* tetragonal BaMgAg₂Si (space group I4̄m2): r2SCAN meta-GGA unit cell volume (Z = 2) 238.0 Å³
* monoclinic Ti₂VO₄ (space group C2/c): r2SCAN+U unit cell volume (Z = 4) 315.3 Å³
* tetragonal TiRu₂RhAl₂ (space group P4mm): SOGGA unit cell volume 80.66 Å³, number of atoms in the cell 6
* Na3InI6 (space group R-3): PET-OMAD-S (machine-learned potential) unit cell volume (hexagonal axes) 1122 Å³, number of formula units Z 3, volume per atom 37.38 Å³
* orthorhombic NiAuZn₁₀ (space group Imm2): PET-OMat-S (machine-learned potential) unit cell volume (Z = 2) 345.5 Å³
* HfTiMnPd (space group P4mm): r2SCAN meta-GGA unit cell volume 61.97 Å³, number of atoms in the cell 4
* tetragonal Ta₃Nb₅ (space group P4/mmm): r2SCAN meta-GGA unit cell volume (8 atoms) 144.3 Å³
* trigonal Pd₂PtIn₃ (space group P3̄m1): DFT-LDA unit cell volume (6 atoms) 100.3 Å³
* tetragonal Ta₃Ru₂Ga (space group P4/mmm): DFT (PBEsol) unit cell volume 95.14 Å³, number of formula units Z 1
* orthorhombic MgZnSnO₄ (space group Imma): HSE06 hybrid DFT unit cell volume 321.4 Å³, number of atoms in the cell 28
* orthorhombic Bi₂OSF₂ (space group Pmc2₁): DFT (PBEsol) unit cell volume 204.3 Å³, number of atoms in the cell 12
* orthorhombic MoW₂Pt₆Cu₃ (space group Cmmm): DFT (PBEsol) unit cell volume (24 atoms) 339.2 Å³, volume per atom 14.13 Å³
* cubic Cs₃RhH₆ (space group Fm3̄m): PET-MAD-S 1.6 (machine-learned potential) unit cell volume 748.8 Å³, number of atoms in the cell 40
* triclinic TlGe₂SbSe₆ (space group P1): r2SCAN+rVV10 unit cell volume 289.0 Å³, number of atoms in the cell 10
* Pt2Zn (space group I4/mmm): DFT (PBE) unit cell volume (Z = 2) 89.58 Å³
* YNi4Sb2 (space group P42/mnm): r2SCAN+rVV10 unit cell volume 222.6 Å³, number of atoms in the cell 14
* Ba2PtH4 (space group I4/mmm): B3PW91 unit cell volume 247.0 Å³, number of atoms in the cell 14, volume per atom 17.64 Å³
* SmNi2Si2 (space group I4/mmm): DFT (PBEsol) unit cell volume 149.7 Å³, number of formula units Z 2
* tetragonal HfPb₂ (space group P4/nmm): OFR2 unit cell volume (6 atoms) 151.9 Å³
* tetragonal InTaN₂ (space group I4̄2d): r2SCAN+rVV10 unit cell volume 292.8 Å³, number of formula units Z 4
* monoclinic AuRh₂S₄ (space group P2/m): r2SCAN+rVV10 unit cell volume 145.3 Å³, number of formula units Z 1
* zinc-blende GaP (space group F-43m): PBEsol+D3(BJ) unit cell volume 160.0 Å³, number of formula units Z 4
* hexagonal TaWS₄ (space group P6̄m2): vdW-DF-cx unit cell volume (Z = 1) 109.2 Å³
* orthorhombic Eu₂CuAu₃Ge₄ (space group C222): SevenNet-l3i5 (machine-learned potential) unit cell volume (20 atoms) 411.7 Å³
* monoclinic Ge₄S₂SeTe (space group Cm): PET-OMAD-S (machine-learned potential) unit cell volume 353.7 Å³, number of formula units Z 2
* Ag2InAlO4 (space group P-3m1): r2SCANh unit cell volume (8 atoms) 101.9 Å³
* h-BaTiO₃: PET-OMAD-S (machine-learned potential) unit cell volume (Z = 6) 390.0 Å³
* YInTeSe (space group R3m): SevenNet-0 (machine-learned potential) unit cell volume (hexagonal axes) 378.3 Å³, number of atoms in the cell 12, volume per atom 31.53 Å³
* rhombohedral MgCdZn₃Se₅ (space group R3m): DFT (PBEsol) unit cell volume (hexagonal axes) 728.0 Å³, number of formula units Z 3, volume per atom 24.27 Å³
* tetragonal MoV₄ (space group I4/m): r2SCAN meta-GGA unit cell volume 137.0 Å³, number of atoms in the cell 10
* 9R Cu: GFN1-xTB (tight binding) unit cell volume (hexagonal axes) 125.9 Å³, number of atoms in the cell 9
* Mg2Ga2TeS4 (space group P-3m1): r2SCAN+rVV10 unit cell volume (Z = 1) 197.1 Å³